tetragonal CuIrZr₄ (I422) was studied in r2SCAN, where its density of states at the Fermi level equals 1.04 per eV per atom.
cubic RhYP (P2₁3) was studied in r2SCAN, where its average Bader volume of Y equals 15.6 Å3, its average Bader volume of Rh equals 22.4 Å3 and its average Bader volume of P equals 19.0 Å3.
monoclinic Ag₃GeCl₂F₆ (C2/m) was studied in HSE06, where its calculated energy gap equals 0.00 eV.
rhombohedral MgPb₄Se₂Te₃ (R3m) was studied in MACE-MPA-0 (machine-learned potential), where its volume equals 31.4 Å³ per atom.
orthorhombic IrTiO₄ (Pmn2₁) was studied in LDA, where its N(E) within ~0.4 eV of EF equals 0.318 states/eV per atom.
ScSi2 (P21/m) (on the lattice of TiSi2) was studied in PBEsol, where its lowest Γ-point phonon frequency excluding acoustic modes (imaginary reported as negative) equals 201.7 cm-1.
Neutral antisite Ru on the Al sublattice (next to 10 Al and 1 Ru) in orthorhombic Al₁₂NiRu (Amm2) (42-atom supercell, referenced to the pure elements) was studied in PBEsol, where its formation enthalpy equals -1.69 eV.
Within HSE06, interstitial H in YAgTe2 (P-421m) is found to have an ε(+1/-1) − Ev of 0.71 eV and an Ec − ε(+1/-1) of 0.74 eV.
C8H18Cu3N12O6S2 (P-1) was studied in r2SCAN+rVV10, where its T_ord (mean field) equals 46 K, its paramagnetic Curie temperature θp equals 46 K and its magnon energy bandwidth equals 47 meV.
As on the Te site (next to 3 Sb) in a sheet of ScSbSe₂Te (1 of 6 replaced) was studied in PBEsol, where its substitution energy E_sub equals 0.53 eV.
tetragonal InZn₂NaTe₄ (I-4) was studied in r2SCAN+rVV10, where its volume equals 32.3 Å³ per atom.
rhombohedral SnZnF₆ (R-3) was studied in r2SCAN, where its conduction-band density-of-states effective mass equals 0.54 m_0, its effective density of states at the conduction band edge at 300 K equals 1e+19 cm^-3, its hole effective mass equals 3.4 m_0, its valence-band density-of-states effective mass equals 14 m_0, its valence band effective density of states Nv at 300 K equals 1.3e+21 cm^-3 and its splitting of the top two valence bands equals 0.00 eV.